First-principles data

NaRhH3 in Pm-3m; DFT (PBEsol); density ρ 5.00 g/cm³; DOS(EF) 0.14 per eV per atom
D022 titanium trialuminide, uniaxial strain ε = +1.6% along [001]; DFT (r2SCAN); wavenumber of the lowest-lying optical phonon at the Brillouin zone centre (negative if imaginary) 199.3 cm^-1
TlCoHfF7 in Cmcm; DFT (r2SCAN); maximum site-projected spin moment 2.770 Bohr magnetons
Zn2SeTe in P-4m2, -2.4% biaxial strain in the (001) plane; MACE-MPA-0 (machine-learned potential); strain energy Es 5.900 meV/atom; half-trace of the in-plane stress tensor (compression negative) -1.493 GPa
monoclinic Rb2AgAuCl6 in C2/m; r2SCAN+rVV10; density ρ 4.18 g/cm³; decomposition energy ΔEd (compound minus competing phases) -11 meV/atom; cohesive energy per atom 2.97 eV atom⁻¹
monoclinic PbCd4HfO8 in P2/m; PET-OMAD, quasi-harmonic to first order (on a structure that the potential relaxed and DFT didn't); αL (directional avg., 300 K, ML potential) 12.6 ppm/K; MLIP-predicted mean CLTE, 300 K to 1000 K 13.8 ppm/K; thermodynamic Grüneisen parameter at room temperature computed with a machine-learned interatomic potential 1.83
face-centered cubic barium(111) surface, 7.1 Å thick film; MS2; workfunction 2.35 eV [observed: Ba (Im-3m): work function = 2.52 eV (approximate, photoelectric threshold)]
NaSrTiRuO6 in P-1; r2SCAN+U; density ρ 5.10 g/cm³; decomposition energy ΔEd (compound minus competing phases) 12 meV/atom
tetragonal CsCuCoS2 in I-4m2; r2SCAN+rVV10; calculated smallest direct band-gap energy Eg,dir 0.98 eV
trigonal MgCd2Te3 in P3m1; DFT (PBEsol); bulk elastic modulus 40 GPa
tetragonal RbHg2F6 in P4/mmm; DFT (r2SCAN); cell volume per atom 19.0 Å3/atom
tetragonal Sr3ScSbSe3 in P4/mmm; r2SCAN+rVV10; E_f -1.98 eV atom⁻¹